Crystal  Space group  Case  Functional  Relative coherence contribution to the lattice thermal conductivity at room temperature (BTE, machine-learned potential) [%]  Fractional four-phonon scattering rate Γ$_{4}$/Γ$_{tot}$ of heat-carrying phonons at room temperature from the Boltzmann transport equation (BTE) using an ML interatomic potential [%]  Phonon mean free path at 50% cumulative lattice thermal conductivity at room temperature (BTE, machine-learning potential) [nm]  Phonon thermal conductivity along a at room temperature from the BTE with MLIP force constants [W/m-K]  bb component of the lattice thermal conductivity tensor at room temperature (BTE with MLIP force constants) [W/m-K]  κ$_{L}$ along c at room temperature (MLIP-BTE) [W/m-K]
CsGaO$_{2}$  #122  temperature: 300  Boltzmann equation in PET-MAD, on a structure that the potential relaxed and DFT didn't  29.00  29.0  1.5  1.60  1.60  1.10